According to r2SCAN+U, BiMn2O6 (space group P-31m) has a calculated E_gap of 0.5 eV. According to r2SCAN meta-GGA, NbSc₃N₄ (space group #65) has an electric field gradient Vzz at Nb of 2.47 ×10²¹ V/m², a Nb quadrupolar asymmetry parameter ηQ of 0.18, a magnitude of the Nb quadrupole coupling constant of 19.1 MHz and a Nb NQR frequency ν_NQR (highest line) of 3.18 MHz. According to r2SCAN meta-GGA, Al₃IrMg₂ (space group #194) has a DOS at EF with SOC of 0.40 per eV per atom and a cohesion energy calculated with SO coupling of 3.91 eV per atom. At the rVV10 level, Hf2SiAsTe2 (space group P-4m2) shows a C33 of 47.16 GPa, a C44 of 18.63 GPa and a Poisson's ratio (Hill) of 0.229. At the r2SCAN meta-GGA level, IrRhNiTa (space group #47) shows a bulk modulus K of 285 GPa. At the OFR2 level, Sb substituting for Pb in Pb2TiNbO6 (space group P4/mmm) (1 in 8) shows a mean density of states in a window of roughly ±0.4 eV centred on EF of 0.333 states/eV per atom. According to PBEsol+DMFT, RuCaSr₂O₆ (space group #87) has a maximum PM-phase persistent d-shell moment of 1.448 Bohr magnetons and a max. d-shell μ_inst of 2.103 Bohr magnetons. According to r2SCAN+U, Li₄FeO₉P₂ (space group #12) has an electric field gradient Vzz at Fe of 1.27 ×10²¹ V/m² and a Fe quadrupolar asymmetry parameter ηQ of 0.51. At the r2SCAN meta-GGA level, AlZn₁₁Mg (space group #12) shows an elastic constant C46 of -1.3 GPa. At the r2SCAN with HSE06 band edges level, an Al vacancy in alpha-AlLiSi₂O₆ (under the most favorable growth conditions for the defect) shows a defect formation energy of the +1 charge state for EF at the valence band edge of 4.79 eV, a defect formation energy of the -2 charge state for EF at the valence band edge of 9.99 eV and a defect formation energy of the -3 charge state for EF at the valence band edge of 13.61 eV. According to r2SCAN+rVV10 shifted to the HSE06 gap, Ga₂MnSe₄ (space group #111) has a static refractive index n(0) of 2.55, a high-frequency dielectric constant ε∞ of 6.49, an index of refraction n for 589 nm light of 2.77, a double refraction at long wavelengths of 0.047, a birefringence at a wavelength of 589 nm of 0.064 and a direct absorption edge (α = 1 μm⁻¹) of 2.01 eV. At the r2SCAN+rVV10 with HSE06 band edges level, In2Se3-tet on ZrNI (remark: this method failed a lab check: barrier for holes) shows a VBM of ZrNI relative to In₂Se₃-tet of 0.095 eV.